Computed values

Compound, Space group, Method, Result
InSb2O4Cl, P4/mmm, r2SCAN shifted to the HSE06 gap, ordinary refractive index at 589 nm 2.43; refractive index n_c at 589 nm 2.34
AuICl₆, #2, r2SCAN+rVV10 shifted to the HSE06 gap, "refractive index n at 36° from [010] (λ = 589 nm) 2.36; real part of the refractive index at 589 nm with the electric field 6° off the a axis 2.72; refractive index (589 nm, 45° from c) 3.55"
kesterite-type Cu₂CoSnSe₄, -, r2SCAN shifted to the HSE06 gap, ordinary refractive index at 589 nm 3.66; refractive index n_c at 589 nm 3.48
AgInHfTe₃, #11, r2SCAN+rVV10 shifted to the HSE06 gap, "refractive index n_b at 589 nm 4.32; RI (589 nm, ⊥ bc plane) 4.37; refractive index n_c at 589 nm 5.56"
Rb₂TiF₅, #71, r2SCAN+U shifted to the HSE06 gap, index of refraction for a-polarized light (589 nm) 1.44; refractive index n_b at 589 nm 1.46; refractive index n_c at 589 nm 1.46
YCl₃, #163, r2SCAN+rVV10 shifted to the HSE06 gap, ordinary refractive index at 589 nm 1.77; refractive index n_c at 589 nm 1.73
PbBiO2I, I4mm, r2SCAN shifted to the HSE06 gap + spin-orbit coupling, ordinary refractive index at 589 nm 3.01; refractive index n_c at 589 nm 2.69
Li2AcPuF8, I-4, r2SCAN shifted to the HSE06 gap, ordinary refractive index at 589 nm 1.51; refractive index n_c at 589 nm 1.53
Mg₂MnMoO₆, #1, r2SCAN+U shifted to the HSE06 gap, "refractive index (589 nm, 6° from c) 2.08; n (λ = 589 nm, E nearly ⊥ bc) 2.53; refractive index n at 31° from [010] (λ = 589 nm) 2.86"
MnOF, #12, r2SCAN+U shifted to the HSE06 gap, "real part of the refractive index at 589 nm with the electric field 7° off the a axis 1.74; principal refractive index at 589 nm (axis nearly normal to the ab plane) 2.04; n(589 nm, E nearly ⊥ ac) 2.27"